Calculated properties

r²SCAN gives Ba5AlRh2O11 (Pnma) an electron mass (along b) of 5.5 m_e and an electron mass (along c) of 11 m_e.

r²SCAN gives beryllium at the silicon position in non-crystalline Si33.33O66.67 (averaged over sites, EF − Ev = 0, reservoirs hcp Be and elemental Si) (remark: the same calculation in HSE06 failed its lab check; a learned potential made the glass) a formation energy (charge 0) of 6.01 eV, a formation energy (charge -1) of 7.74 eV and a formation energy (charge -2) of 10.89 eV.

r²SCAN+U gives Ca2TiMoO6 (P-1) an electrons per atom (filled shells, Ti 3d) of 1.9, a band centre from the valence band top (filled shells, Ti 3d) of -4.41 eV, an electrons per atom (filled shells, Mo 4d) of 3.8, a band centre from the valence band top (filled shells, Mo 4d) of -4.05 eV, an electrons per atom (filled shells, O 2p) of 5.1 and a band centre from the valence band top (filled shells, O 2p) of -3.67 eV.

r²SCAN+rVV10 gives RhSeF (C2/m) (at 600 K) a lattice thermal conductivity (a) of 3.1 W/(m K), a lattice thermal conductivity (b) of 14 W/(m K) and a lattice thermal conductivity (c) of 7.9 W/(m K).

r²SCAN + spin-orbit coupling gives p-type carriers in rhombohedral AlF3 (remark: The holes are so heavy that they may hop rather than move in bands, which the calculation assumes) a Seebeck coefficient at 900 K (doping 1e+18 per cm³) of 919 μV/K, a Seebeck coefficient at 900 K (doping 1e+19 per cm³) of 721 μV/K, a Seebeck coefficient at 900 K (doping 1e+20 per cm³) of 522 μV/K and a Seebeck coefficient at 900 K (doping 1e+21 per cm³) of 324 μV/K.

r²SCAN gives Cu2F8KSr (I-4, no. 82) a net moment of 0.08 μB/atom.

PBEsol+DMFT gives PtSe3TeV (Cm, no. 8) a largest lasting moment of a d shell in the paramagnet of 1.217 μB and a largest instantaneous moment of a d shell of 2.034 μB.

r²SCAN shifted to the HSE06 gap predicts that GeO3Sr (P21/c, no. 14) has a refractive index at 589 nm (along b) of 1.74, a refractive index at 589 nm (at 17° from a) of 1.77 and a refractive index at 589 nm (at 15° from c) of 1.79.